Simulation summary

Q: What does DFT (r2SCAN) give for orthorhombic Al4BaCaO8 [Imm2, #44]?
A: The Miller's rule coefficient Δ is 0.059 pm/V.